Cu$_2$GeSTe$_2$ [Imm2, #44] by DFT-HSE06 -> net magnetic moment μ 0.00 Bohr magnetons per atom
Ca$_4$F$_{12}$K$_3$ [Im-3, #204] by DFT-r2SCAN -> net magnetic moment μ 0.05 Bohr magnetons per atom
Bi2MgSnO6 [R3] by DFT-r2SCAN -> net magnetic moment μ 0.00 Bohr magnetons per atom
CrKS$_4$Zr [Pm, #6] by DFT-r2SCAN -> net magnetic moment μ 0.00 Bohr magnetons per atom